DFT results

BiRe2O6 (C2/c) by r²SCAN with spin–orbit coupling (remark: The undoped crystal's own electrons and holes change the coefficient by 10 μV/K or more up to 10²¹ per cm³ at 300 K, up to 10²¹ at 600 K and up to 10²¹ at 900 K, and the second set's often at heavier doping and lower temperature too. Those values, of which some even have their sign reversed, hang on the overlap, and on giving electrons and holes the same relaxation time. r2SCAN can close a real gap. HSE06 gives these bands no gap) -> intrinsic conductivity per unit relaxation time (σ/τ) along the best-conducting principal axis at T = 300 K 130 ×10¹⁸ per Ω m s, intrinsic conductivity per unit relaxation time (σ/τ) along the best-conducting principal axis at T = 600 K 120 ×10¹⁸ per Ω m s, intrinsic conductivity per unit relaxation time (σ/τ) along the best-conducting principal axis at T = 900 K 110 ×10¹⁸ per Ω m s, undoped electrical conductivity normalised by relaxation time τ (second principal axis, 300 K) 120 ×10¹⁸ per Ω m s, undoped electrical conductivity normalised by relaxation time τ (second principal axis, 600 K) 120 ×10¹⁸ per Ω m s, undoped electrical conductivity normalised by relaxation time τ (second principal axis, 900 K) 110 ×10¹⁸ per Ω m s
hexagonal Ca3Ir(CN)3 (P6_3/m) by HSE06 with spin–orbit coupling -> intrinsic a-axis conductivity normalised by the relaxation time τ at 900 K 0.0028 ×10¹⁸ per Ω m s, relaxation-time-normalized electrical conductivity of the undoped crystal parallel to the c axis at 900 K 0.0011 ×10¹⁸ per Ω m s
Hf2Se3S (P-3m1) by HSE06 with spin–orbit coupling -> intrinsic σ/τ at 600 K 0.00025 ×10¹⁸ per Ω m s, intrinsic σ/τ at 900 K 0.016 ×10¹⁸ per Ω m s
Hf2N2Se (P63/mmc) by r²SCAN with spin–orbit coupling (remark: The undoped crystal's own electrons and holes change the coefficient by 10 μV/K or more up to 10¹⁸ per cm³ at 900 K, and the second set's often at heavier doping and lower temperature too. Those values hang on the gap, and on giving electrons and holes the same relaxation time. r2SCAN usually makes a gap too narrow) -> intrinsic a-axis conductivity normalised by the relaxation time τ at 600 K 0.00071 ×10¹⁸ per Ω m s, intrinsic a-axis conductivity normalised by the relaxation time τ at 900 K 0.028 ×10¹⁸ per Ω m s, relaxation-time-normalized electrical conductivity of the undoped crystal parallel to the c axis at 600 K 0.00047 ×10¹⁸ per Ω m s, relaxation-time-normalized electrical conductivity of the undoped crystal parallel to the c axis at 900 K 0.014 ×10¹⁸ per Ω m s
SrCa3Ge2 (Pmc21) by r²SCAN with spin–orbit coupling (remark: The undoped crystal's own electrons and holes change the coefficient by 10 μV/K or more up to 10¹⁸ per cm³ at 600 K and up to 10¹⁹ at 900 K, and the second set's often at heavier doping and lower temperature too. Those values, of which some even have their sign reversed, hang on the gap, and on giving electrons and holes the same relaxation time. r2SCAN usually makes a gap too narrow. HSE06 gives these bands a gap of 0.81 eV) -> intrinsic a-axis conductivity normalised by the relaxation time τ at 600 K 0.012 ×10¹⁸ per Ω m s, intrinsic a-axis conductivity normalised by the relaxation time τ at 900 K 0.21 ×10¹⁸ per Ω m s, σb/τ (undoped, 600 K) 0.0029 ×10¹⁸ per Ω m s, σb/τ (undoped, 900 K) 0.054 ×10¹⁸ per Ω m s, relaxation-time-normalized electrical conductivity of the undoped crystal parallel to the c axis at 600 K 0.0064 ×10¹⁸ per Ω m s, relaxation-time-normalized electrical conductivity of the undoped crystal parallel to the c axis at 900 K 0.099 ×10¹⁸ per Ω m s
monoclinic Y4C7 (P2_1/c) by r²SCAN with spin–orbit coupling (remark: The undoped crystal's own electrons and holes change the coefficient by 10 μV/K or more up to 10¹⁹ per cm³ at 300 K, up to 10²⁰ at 600 K and up to 10²⁰ at 900 K, and the second set's often at heavier doping and lower temperature too. Those values, of which some even have their sign reversed, hang on the gap, and on giving electrons and holes the same relaxation time. r2SCAN usually makes a gap too narrow. HSE06 gives these bands a gap of 0.33 eV) -> intrinsic σ/τ at 300 K 0.63 ×10¹⁸ per Ω m s, intrinsic σ/τ at 600 K 2.5 ×10¹⁸ per Ω m s, intrinsic σ/τ at 900 K 5.1 ×10¹⁸ per Ω m s
CdIn4As4S (R3m) by r²SCAN with spin–orbit coupling (remark: The undoped crystal's own electrons and holes change the coefficient by 10 μV/K or more up to 10¹⁸ per cm³ at 300 K, up to 10¹⁹ at 600 K and up to 10²⁰ at 900 K, and the second set's often at heavier doping and lower temperature too. Those values, of which some even have their sign reversed, hang on the gap, and on giving electrons and holes the same relaxation time. r2SCAN usually makes a gap too narrow. HSE06 gives these bands a gap of 0.39 eV) -> intrinsic a-axis conductivity normalised by the relaxation time τ at 300 K 0.14 ×10¹⁸ per Ω m s, intrinsic a-axis conductivity normalised by the relaxation time τ at 600 K 0.70 ×10¹⁸ per Ω m s, intrinsic a-axis conductivity normalised by the relaxation time τ at 900 K 1.5 ×10¹⁸ per Ω m s, relaxation-time-normalized electrical conductivity of the undoped crystal parallel to the c axis at 600 K 0.42 ×10¹⁸ per Ω m s, relaxation-time-normalized electrical conductivity of the undoped crystal parallel to the c axis at 900 K 0.99 ×10¹⁸ per Ω m s
rhombohedral YInS2 (R3m) by HSE06 with spin–orbit coupling -> intrinsic a-axis conductivity normalised by the relaxation time τ at 900 K 0.00087 ×10¹⁸ per Ω m s, relaxation-time-normalized electrical conductivity of the undoped crystal parallel to the c axis at 900 K 0.0016 ×10¹⁸ per Ω m s
Sb2Se3 (P21/m) by r²SCAN with spin–orbit coupling (remark: The undoped crystal's own electrons and holes change the coefficient by 10 μV/K or more up to 10¹⁸ per cm³ at 600 K and up to 10¹⁹ at 900 K, and the second set's often at heavier doping and lower temperature too. Those values hang on the gap, and on giving electrons and holes the same relaxation time. r2SCAN usually makes a gap too narrow. HSE06 gives these bands a gap of 0.42 eV) -> intrinsic σ/τ at 300 K 0.010 ×10¹⁸ per Ω m s, intrinsic σ/τ at 600 K 0.28 ×10¹⁸ per Ω m s, intrinsic σ/τ at 900 K 1.1 ×10¹⁸ per Ω m s
monoclinic AgBiO2 (P2_1/m) by r²SCAN with spin–orbit coupling -> intrinsic conductivity per unit relaxation time (σ/τ) along the best-conducting principal axis at T = 900 K 0.0014 ×10¹⁸ per Ω m s, undoped electrical conductivity normalised by relaxation time τ (second principal axis, 900 K) 0.0013 ×10¹⁸ per Ω m s, intrinsic conductivity per relaxation time σ/τ at 900 K along the least conductive axis 0.0010 ×10¹⁸ per Ω m s
WAlB MAB phase by HSE06 with spin–orbit coupling -> intrinsic a-axis conductivity normalised by the relaxation time τ at 300 K 360 ×10¹⁸ per Ω m s, intrinsic a-axis conductivity normalised by the relaxation time τ at 600 K 370 ×10¹⁸ per Ω m s, intrinsic a-axis conductivity normalised by the relaxation time τ at 900 K 380 ×10¹⁸ per Ω m s, σb/τ (undoped, 300 K) 74 ×10¹⁸ per Ω m s, σb/τ (undoped, 600 K) 75 ×10¹⁸ per Ω m s, σb/τ (undoped, 900 K) 76 ×10¹⁸ per Ω m s
tetragonal Pt5InP (P4/mmm) by HSE06 with spin–orbit coupling -> intrinsic σ/τ at 300 K 230 ×10¹⁸ per Ω m s, intrinsic σ/τ at 600 K 230 ×10¹⁸ per Ω m s, intrinsic σ/τ at 900 K 240 ×10¹⁸ per Ω m s
SrCu2SiSe4 (I222) by r²SCAN with spin–orbit coupling (remark: The undoped crystal's own electrons and holes change the coefficient by 10 μV/K or more up to 10¹⁸ per cm³ at 900 K, and the second set's often at heavier doping and lower temperature too. Those values hang on the gap, and on giving electrons and holes the same relaxation time. r2SCAN usually makes a gap too narrow. HSE06 gives these bands a gap of 1.31 eV) -> relaxation-time-normalized electrical conductivity of the undoped crystal parallel to the c axis at 300 K 3e-06 ×10¹⁸ per Ω m s, relaxation-time-normalized electrical conductivity of the undoped crystal parallel to the c axis at 600 K 0.0049 ×10¹⁸ per Ω m s, relaxation-time-normalized electrical conductivity of the undoped crystal parallel to the c axis at 900 K 0.071 ×10¹⁸ per Ω m s
hexagonal AgF (P6_3/mmc) by r²SCAN with spin–orbit coupling (remark: The undoped crystal's own electrons and holes change the coefficient by 10 μV/K or more up to 10¹⁹ per cm³ at 300 K, up to 10²⁰ at 600 K and up to 10²¹ at 900 K, and the second set's often at heavier doping and lower temperature too. Those values, of which some even have their sign reversed, hang on the gap, and on giving electrons and holes the same relaxation time. r2SCAN usually makes a gap too narrow. HSE06 gives these bands a gap of 1.43 eV) -> intrinsic σ/τ at 300 K 0.22 ×10¹⁸ per Ω m s, intrinsic σ/τ at 600 K 2.3 ×10¹⁸ per Ω m s, intrinsic σ/τ at 900 K 6.0 ×10¹⁸ per Ω m s
Ca3Al2As4 (C2/c) by HSE06 with spin–orbit coupling -> intrinsic σ/τ at 900 K 0.00016 ×10¹⁸ per Ω m s
tetragonal BaCaTe4 (P4/nbm) by r²SCAN with spin–orbit coupling (remark: The undoped crystal's own electrons and holes change the coefficient by 10 μV/K or more up to 10¹⁹ per cm³ at 600 K and up to 10¹⁹ at 900 K, and the second set's often at heavier doping and lower temperature too. Those values, of which some even have their sign reversed, hang on the gap, and on giving electrons and holes the same relaxation time. r2SCAN usually makes a gap too narrow. HSE06 gives these bands a gap of 0.80 eV) -> intrinsic a-axis conductivity normalised by the relaxation time τ at 300 K 0.00068 ×10¹⁸ per Ω m s, intrinsic a-axis conductivity normalised by the relaxation time τ at 600 K 0.18 ×10¹⁸ per Ω m s, intrinsic a-axis conductivity normalised by the relaxation time τ at 900 K 1.4 ×10¹⁸ per Ω m s, relaxation-time-normalized electrical conductivity of the undoped crystal parallel to the c axis at 300 K 9.9e-05 ×10¹⁸ per Ω m s, relaxation-time-normalized electrical conductivity of the undoped crystal parallel to the c axis at 600 K 0.021 ×10¹⁸ per Ω m s, relaxation-time-normalized electrical conductivity of the undoped crystal parallel to the c axis at 900 K 0.14 ×10¹⁸ per Ω m s
orthorhombic BaS3 (P2_12_12) by r²SCAN with spin–orbit coupling (remark: The undoped crystal's own electrons and holes change the coefficient by 10 μV/K or more up to 10¹⁸ per cm³ at 900 K, and the second set's often at heavier doping and lower temperature too. Those values hang on the gap, and on giving electrons and holes the same relaxation time. r2SCAN usually makes a gap too narrow. HSE06 gives these bands a gap of 1.98 eV) -> intrinsic σ/τ at 900 K 0.0053 ×10¹⁸ per Ω m s
hexagonal K3As (P6_3/mmc) by HSE06 with spin–orbit coupling -> intrinsic σ/τ at 600 K 0.021 ×10¹⁸ per Ω m s, intrinsic σ/τ at 900 K 0.32 ×10¹⁸ per Ω m s
Bi4GeSe7 (P-3m1) by HSE06 with spin–orbit coupling -> intrinsic σ/τ at 300 K 0.0065 ×10¹⁸ per Ω m s, intrinsic σ/τ at 600 K 0.19 ×10¹⁸ per Ω m s, intrinsic σ/τ at 900 K 0.84 ×10¹⁸ per Ω m s
orthorhombic YCuHfS4 (Imma) by HSE06 with spin–orbit coupling -> intrinsic σ/τ at 600 K 0.00022 ×10¹⁸ per Ω m s, intrinsic σ/τ at 900 K 0.010 ×10¹⁸ per Ω m s
rhombohedral GeSe (R-3m) by r²SCAN with spin–orbit coupling (remark: The undoped crystal's own electrons and holes change the coefficient by 10 μV/K or more up to 10¹⁹ per cm³ at 300 K, up to 10²⁰ at 600 K and up to 10²⁰ at 900 K, and the second set's often at heavier doping and lower temperature too. Those values, of which some even have their sign reversed, hang on the gap, and on giving electrons and holes the same relaxation time. r2SCAN usually makes a gap too narrow. HSE06 gives these bands a gap of 0.19 eV) -> intrinsic σ/τ at 300 K 1.3 ×10¹⁸ per Ω m s, intrinsic σ/τ at 600 K 5.0 ×10¹⁸ per Ω m s, intrinsic σ/τ at 900 K 9.9 ×10¹⁸ per Ω m s
tetragonal Cu2BeSiSe4 (I-42m) by r²SCAN with spin–orbit coupling (remark: The undoped crystal's own electrons and holes change the coefficient by 10 μV/K or more up to 10¹⁸ per cm³ at 900 K, and the second set's often at heavier doping and lower temperature too. Those values hang on the gap, and on giving electrons and holes the same relaxation time. r2SCAN usually makes a gap too narrow. HSE06 gives these bands a gap of 1.63 eV) -> intrinsic σ/τ at 600 K 0.00058 ×10¹⁸ per Ω m s, intrinsic σ/τ at 900 K 0.026 ×10¹⁸ per Ω m s
orthorhombic SrAg2SnS4 (I222) by HSE06 with spin–orbit coupling -> intrinsic σ/τ at 600 K 5.7e-05 ×10¹⁸ per Ω m s, intrinsic σ/τ at 900 K 0.0037 ×10¹⁸ per Ω m s
trigonal CdZn3O4 (P3m1) by r²SCAN with spin–orbit coupling (remark: The undoped crystal's own electrons and holes change the coefficient by 10 μV/K or more up to 10¹⁸ per cm³ at 600 K and up to 10¹⁹ at 900 K, and the second set's often at heavier doping and lower temperature too. Those values, of which some even have their sign reversed, hang on the gap, and on giving electrons and holes the same relaxation time. r2SCAN usually makes a gap too narrow. HSE06 gives these bands a gap of 1.70 eV) -> intrinsic σ/τ at 600 K 0.027 ×10¹⁸ per Ω m s, intrinsic σ/τ at 900 K 0.29 ×10¹⁸ per Ω m s